First-principles data

Within r²SCAN+rVV10, Rb2LiPaTe4 (P2/m) is found to have an EFG tensor eigenvalue Vzz for Li of 0.012 ×10²¹ V/m², an asymmetry parameter η of the Li EFG tensor of 0.25, a magnitude of CQ(Li) of 0.012 MHz, a highest Li NQR frequency of 0.006 MHz, an EFG tensor eigenvalue Vzz for Pa of -23.3 ×10²¹ V/m² and an asymmetry parameter η of the Pa EFG tensor of 0.57.